- InSnI3 (Cmcm, orthorhombic): r2SCAN total magnetic moment per formula unit 0.00 μB
- TaCo3Zn2 (P4/mmm, tetragonal): r2SCAN (remark: another spin order may be lower) magnetic moment 3.60 μB/formula unit
- Mg2InC (Cm, monoclinic): r2SCAN total magnetic moment per formula unit 0.00 μB
- MoO3 (P4bm): r2SCAN+U total magnetic moment per formula unit 0.00 μB
- Zn2SnS4 (I-42m, tetragonal): r2SCAN total spin moment per formula unit 0.00 μB
- La3CdAlS7 (P63): r2SCAN+rVV10 net magnetic moment 0.00 μB/formula unit
- rock-salt hafnium(IV) carbide: PBE total magnetic moment per formula unit 0.00 μB
- Li3CrH4O (Cm, monoclinic): r2SCAN net magnetisation per formula unit 0.00 Bohr magnetons
- Li3Y2AsP2 (R-3m, rhombohedral): r2SCAN+rVV10 net moment per formula unit 0.00 μB
- CsMoSO6 (P312, trigonal): PBEsol magnetic moment per formula unit 0.22 μB
- CaHg2Cl6 (C2/m, monoclinic): r2SCAN+rVV10 total spin moment 0.00 μB per formula unit
- Ba2Ca3O5 (R-3m): r2SCAN net moment 0.00 μB/formula unit
- Ti3Cu4 (I4/mmm, tetragonal): LDA magnetic moment 0.15 μB/formula unit
- Zn3SnSe5 (P-421m, tetragonal): r2SCAN+rVV10 magnetic moment 0.00 μB per formula unit
- TaFe2Rh (P4/mmm, tetragonal): r2SCAN (remark: the magnetic order is undecided) total magnetic moment per formula unit 5.2 μB
- Sr2HfTiO6 (P21/c, monoclinic): HSE06 magnetic moment 0.00 μB per formula unit
- rock-salt lanthanum monophosphide: HSE06 magnetic moment 0.00 μB per formula unit
- Gd(NO3)(OH)2 (P21, monoclinic): HSEsol (remark: in its own antiferromagnetic order) net magnetisation per formula unit 0.00 Bohr magnetons
- alpha-copper(II) metavanadate (P-1, triclinic): r2SCAN+rVV10 total magnetic moment 0.00 μB/formula unit
- PdN2F3 (C2/m, monoclinic): r2SCAN+rVV10 total magnetic moment per formula unit 0.00 μB
- Sc2GaB2 (Pmm2, orthorhombic): r2SCAN magnetic moment 0.00 μB/formula unit
- Si2CN (Pnnm, orthorhombic): r2SCAN net moment 0.00 μB/formula unit
- CaRh3CuZn (P-6m2, hexagonal): r2SCAN magnetic moment per formula unit 1.34 μB
- KTbS2 (R-3m, rhombohedral): r2SCAN (remark: other calculations of this phase find no net moment) net moment per formula unit 6.0 μB
- InSb3Te6 (R3m, rhombohedral): HSE06+D3 total magnetic moment 0.00 μB/formula unit
- Mg3Sb4S9 (C2/m, monoclinic): r2SCAN+rVV10 net magnetisation per formula unit 0.00 Bohr magnetons
- Co6BSn2 (P-62m, hexagonal): vdW-DF-cx (remark: another spin order may be lower) net magnetisation 5.61 μB per formula unit
- Cu2MnPaO6 (P1, triclinic): r2SCAN+U total spin moment 0.00 μB per formula unit
- hexagonal Sc3In: revPBE+D3 net magnetisation per formula unit 1.53 Bohr magnetons
- CsKCdPb (P21/m): r2SCAN+rVV10 magnetic moment 0.00 μB per formula unit
- SrCd3O4 (R-3c, rhombohedral): HSE06 net magnetic moment 0.00 μB/formula unit
- Mg3TeSe2 (P3m1, trigonal): HSEsol magnetic moment 0.00 μB per formula unit